First-principles data

compound & space group & case & method & remark & result & measured \\
\hline
Sb$_{4}$Ta$_{5}$ & I4/m & (1 0 0)-oriented surface, outermost layer Sb, subsurface Ta & r²SCAN & - & tensile surface stress averaged over directions 0.8 N/m & - \\
Al$_{3}$AsInSb$_{3}$ & P3m1 & - & r²SCAN & - & volume 29.2 Å³/atom & - \\
AlAs(100) [F$\bar{4}$3m] on a BeTe(100) [F$\bar{4}$3m] substrate, coincidence cell 2 & - & - & r2SCAN+rVV10 & - & shortest distance across 2.25 Å & - \\
CsRb2AsBr6 & P21/c & - & r2SCAN+rVV10 & - & energy of formation -1.38 eV/atom & - \\
CuGaO2 & Pna21 & neutral O vacancy, site 4a at 0.06 0.6 0.61, O-rich & r²SCAN & - & defect formation energy 2.68 eV & - \\
Rh$_{6}$SbV & P4/mmm & - & r²SCAN & - & colour CIELAB (L*) 88; colour CIELAB (a*) 0.00; colour CIELAB (b*) 0.00; colour CIELAB (C*) 1 & - \\
Ca$_{3}$Fe$_{2}$Mn$_{6}$O$_{24}$Sr$_{5}$ & Pm & - & HSE & - & calculated gap of one spin 1.56 eV & - \\
PtC4O2N2H10Cl2 & P-1 & Ir on Pt's site & derived from HSE06, and from the study of a defect (r2SCAN+rVV10, against HSE06's band edges) & - & distance of the dopant's acceptor level from the nearer band edge 1.50 eV & - \\
C$_{15}$H$_{12}$O$_{5}$ & P$\bar{1}$ & - & r2SCAN+rVV10 & - & volume 9.0 Å³/atom & - \\
Ba2Sn2Bi & Cmmm & - & r2SCAN+rVV10 & metallic, and in good metals electrons carry most of the heat & bulk over shear modulus 2.02; longitudinal sound speed 2.98 km/s; transverse sound speed 1.63 km/s; mean sound speed 1.81 km/s; Debye temperature 163 K; minimum lattice thermal conductivity 0.32 W/(m K) & - \\
antifluorite magnesium germanide & - & - & GGA-PBEsol & - & energy of formation -0.28 eV/atom & formation enthalpy = -115.2 kJ/mol (cubic, 298 K) \\
ordered Nb$_{2}$W$_{0.5}$Mo$_{2.5}$ & P4/mmm & - & r²SCAN & - & unscreened plasma energy of free electrons 7.61 eV; least unscreened plasma energy over polarisations 7.03 eV; lowest plasmon 11.17 eV; plasmonic quality −ε1/ε2 at 633 nm 0.15; sunlight absorbed by an opaque piece 33 %; daylight through a 10 nm film 19 % & - \\